SrCo(PO<sub>4</sub>)<sub>2</sub> (C2/m) | HSE06 | theoretical direct band gap: 2.26 eV
Y2Pt4AgGa3 (P-4m2) | r2SCAN | dip position in the reflection spectrum: 420 nm | dip reflectivity R<sub>dip</sub>: 38 %